Al4SiO8 (C2/m) was studied in DFT-r2SCAN, where its bulk modulus divided by modulus of rigidity equals 1.71, its longitudinal wave velocity equals 10.1 km/s, its speed of sound (transverse waves) equals 5.80 km/s, its Debye velocity equals 6.45 km/s, its Debye temp. equals 906 K and its lower limit of lattice thermal conductivity equals 2.7 W/mK.